Simulation summary

## BSeBr (#9)
r²SCAN+D4 results
calculated band gap: 2.34 eV

## Hf2CSi (#166), at 8 GPa
DFT (PBE) results
ΔV/V_0: -4.445 %

## HfSSe, 2D slab
PBE0@PBE results
calculated smallest direct gap: 3.276 eV

## Hf3ZnB4 (#187)
r2SCAN meta-GGA results
mass per unit volume: 10.86 g/cm^3
E_coh per atom: 6.47 eV/atom
total DOS at the Fermi energy: 0.297 per eV per atom

## Rh3InPbS2 (#166)
r2SCAN meta-GGA results
formation energy from the elements: -0.57 eV/atom

## HfMo4Ge3 (#46)
DFT (PBE) results
shear modulus μ: 94 GPa
E: 242 GPa

## L12 La3In (Pm-3m)
r²SCAN+rVV10 results
mass per unit volume: 6.90 g/cm^3
energy above the convex hull of competing phases: 5 meV per atom
E_coh per atom: 4.23 eV/atom
total DOS at the Fermi energy: 1.31 per eV per atom

## AlB2-type ScB2 (#191)
PET-OMAD-S (machine-learned potential) results
C44: 169.7 GPa
largest normal-mode wavenumber at the simulation cell's Brillouin-zone center: 766.5 1/cm
Poisson's ratio (Hill): 0.120
polycrystalline longitudinal sound velocity: 10.58 km s⁻¹
transverse sound velocity v_t of the polycrystalline aggregate: 6.950 km s⁻¹
elastic-constant Debye temperature T_D: 1058 K
lab value: Debye temperature 790 K (calorimetric)

## RuIrCu2Zn4 (#38)
r2SCAN meta-GGA results
bulk modulus B: 173 GPa

## rhombohedral GeSe
r2SCAN meta-GGA results
CBM effective mass: 0.22 m_e

## CoNiP4 (#14)
r2SCAN meta-GGA results
total magnetic moment per atom: 0.00 Bohr magnetons per atom

## K2Dy3O(BO3)3 (Cm)
DFT (PBEsol) results
V/N: 12.9 A^3/atom